Simulation summary

Ru3MoV12 (space group P4/mmm) by r2SCAN => wavelength of the reflectance dip 460 nm, dip reflectivity R_dip 56 %
SrAgSF (space group P4/nmm) by r2SCAN => effective mass of electrons 0.41 mₑ